DFT results

r²SCAN+rVV10 run on HfMn2Se6 (C2/m) finished: 1D u_rms(Mn) at 0 K = 0.044 Å, 1D u_rms(Hf) at 0 K = 0.036 Å, 1D u_rms(Se) at 0 K = 0.042 Å